Task: estimate the DFT (r2SCAN) result for cubic HfMnCo4 (F-43m).
Answer: volume-normalised absorption cross-section of a small spherical particle in water over 400–700 nm 14 μm²/μm³ and volume-normalised absorption cross-section of a small spherical particle in water over 700–1350 nm 3.8 μm²/μm³

Q: What does r2SCAN+rVV10 give for triclinic K3Os(SO2)(CN)4·H2O (P-1)?
A: The K 3p orbital occupancy per atom is 6.0, the occupied K 3p band center relative to the valence band maximum is -12.16 eV, the Os 5d orbital occupancy per atom is 6.8, the occupied Os 5d band center relative to the valence band maximum is -2.94 eV, the C 2p orbital occupancy per atom is 2.5 and the occupied C 2p band center relative to the valence band maximum is -3.98 eV.

Q: What does r2SCAN with HSE06 band edges give for F on S's site in Sr2CuGaO3S (P4/nmm) (remark: further charges may be stable)?
A: The (−/+) level relative to the valence band maximum is 1.14 eV and the (−/+) level's depth below the conduction band minimum is 0.92 eV.

Q: What does DFT (r2SCAN) give for hexagonal ScFeP (P-62m)?
A: The shear modulus of elasticity is 96.3 GPa, the E-modulus is 231 GPa, the Poisson's ratio σ is 0.20, the density ρ is 5.16 g/cm3, the bulk modulus is 129 GPa and the universal elastic anisotropy (AU) is 0.17.

Q: What does DFT (r2SCAN) give for a (11-23)-oriented rhombohedral Mg3MnNi8 surface (R3m)?
A: The E_surf is 1.95 J m⁻².

Q: What does DFT (r2SCAN) give for cubic Pd2ZrSn (Fm-3m)?
A: The volume is 17.9 Å³/atom.

Q: What does DFT (PBEsol) give for Li6PO5Cl (F-43m)?
A: The formation enthalpy is -2.25 eV atom⁻¹.

Q: What does PET-MAD-S 1.6 (machine-learned potential) give for Al5P2Sb3 (R3m)?
A: The arithmetic mean of the Voigt and Reuss shear moduli is 32.28 GPa, the Hill-averaged Young's modulus is 82.07 GPa, the elastic modulus C11 is 104.6 GPa, the elastic modulus C12 is 37.38 GPa, the elastic modulus C13 is 32.95 GPa and the elastic modulus C33 is 123.3 GPa.